First-principles data

HSEsol run on Fr₃HF₂ in P3̄m1 finished: unit cell volume = 176.4 Å³, number of atoms in the cell = 6
DFT-HSE06 run on CoPtB₂ in Amm2 finished: conventional cell volume = 72.58 Å³, number of atoms in the cell = 8
DFT-r2SCAN run on Na₄MnSn₃S₈ in R3̄m finished: unit cell volume (hexagonal axes, Z = 3) = 1010 Å³
r2SCAN+rVV10 run on SrAg₂PbCl₆ in R3̄ finished: unit cell volume (hexagonal axes, 30 atoms) = 852.5 Å³, volume per atom = 28.42 Å³
MS0 run on Sc₂GeTe in R3m finished: cell volume V (hexagonal axes) = 282.8 Å³, number of formula units Z = 3, volume per atom = 23.57 Å³
PET-OMat-S (machine-learned potential) run on CsC in Immm finished: cell volume V = 291.0 Å³, number of atoms in the cell = 8, volume per atom = 36.38 Å³
r2SCAN+D3(BJ) run on Cu₇AgS₄ in Cm finished: cell volume V = 354.2 Å³, number of atoms in the cell = 24, volume per atom = 14.76 Å³
r2SCAN+rVV10 run on Cs₂Cd₅Sb₄ in Cmcm finished: volume of the unit cell (44 atoms) = 1410 Å³